Calculated properties

compound; space group; method; minimum direct band gap (evGW0) [eV]
Na2SbAsSe4; P1, no. 1; evGW0 from r2SCAN; 1.98
molybdenum disulphide; P-6m2, no. 187; evGW0 from r2SCAN; 2.17